Simulation summary

[DFT-LDA] Ti2RuRh (Fm-3m): volume of the conventional unit cell = 223.0 Å³, number of atoms in the cell = 16
[r2SCAN meta-GGA] LiRhB (Fddd): unit-cell volume = 571.7 Å³, number of formula units Z = 16
[GGA-PBEsol] Au-Ga compound AuGa2 (#225): conventional cell volume (Z = 4) = 226.9 Å³
[GGA-PBEsol] Ru-Ni-Al compound RuNiAl2 (#123): unit cell volume (Z = 1) = 50.48 Å³